DFT results

| formula | symmetry | theory | result |
|---|---|---|---|
| Na3PaNp2S6 | C2/m | DFT (r2SCAN) | mean atoms-in-molecules (AIM) charge on Na 0.87 e; mean atoms-in-molecules (AIM) charge on Pa 2.10 e; mean atoms-in-molecules (AIM) charge on Np 1.79 e; mean atoms-in-molecules (AIM) charge on S -1.38 e |
| AgBiSnSe4 | Imma | r2SCAN+rVV10 | mean atoms-in-molecules (AIM) charge on Ag 0.38 e; mean atoms-in-molecules (AIM) charge on Bi 1.17 e; mean atoms-in-molecules (AIM) charge on Sn 1.36 e; mean atoms-in-molecules (AIM) charge on Se -0.73 e |
| Y2Ir3Al9 | C2/c | DFT (r2SCAN) | mean atoms-in-molecules (AIM) charge on Y 1.56 e; mean atoms-in-molecules (AIM) charge on Ir -5.13 e; mean atoms-in-molecules (AIM) charge on Al 1.36 e |
| SrNi3Pd4O12 | Im-3 | r2SCAN+U | mean atoms-in-molecules (AIM) charge on Sr 1.63 e; mean atoms-in-molecules (AIM) charge on Ni 1.39 e; mean atoms-in-molecules (AIM) charge on Pd 1.49 e; mean atoms-in-molecules (AIM) charge on O -0.98 e |
| La2Pd6GaB | Pmmn | DFT (r2SCAN) | mean atoms-in-molecules (AIM) charge on La 1.62 e; mean atoms-in-molecules (AIM) charge on Pd -0.59 e; mean atoms-in-molecules (AIM) charge on Ga 0.19 e; mean atoms-in-molecules (AIM) charge on B 0.13 e |
| Bi2CdO6 | P321 | DFT (r2SCAN) | mean atoms-in-molecules (AIM) charge on Bi 2.61 e; mean atoms-in-molecules (AIM) charge on Cd 1.42 e; mean atoms-in-molecules (AIM) charge on O -1.11 e |
| RbTlHfBr6 | P-31c | r2SCAN+rVV10 | mean atoms-in-molecules (AIM) charge on Rb 0.86 e; mean atoms-in-molecules (AIM) charge on Tl 0.72 e; mean atoms-in-molecules (AIM) charge on Hf 2.33 e; mean atoms-in-molecules (AIM) charge on Br -0.65 e |
| C4H6S3 | P21/c | r2SCAN+rVV10 | mean atoms-in-molecules (AIM) charge on C -0.22 e; mean atoms-in-molecules (AIM) charge on H 0.06 e; mean atoms-in-molecules (AIM) charge on S 0.17 e |